Sr2GaTaO6 (No. 87); DFT (r2SCAN); volumetric mass density: 7.07 g/cm³; ΔE vs. competing phases: -35 meV atom⁻¹; energy of cohesion: 6.19 eV/atom